According to r2SCAN + spin-orbit coupling, Fr2NaInBr6 (space group Fm-3m) has a valence-band spin-splitting energy of 0.00 meV, an α (VB spin splitting) of 0.00 eV Å, a conduction-electron spin splitting of 0.00 meV and a CB spin-splitting coefficient α of 0.00 eV Å.
At the r2SCAN+rVV10 level, melt-quenched amorphous 26.5Nb2O5–52.9TiO2–20.6Ta2O5 (mol%) (remark: a learned potential made the glass) shows a mean Born charge of Nb of 6.29 e, a mean Born charge of O of -2.56 e, a mean Born charge of Ta of 6.31 e and a mean Born charge of Ti of 5.27 e.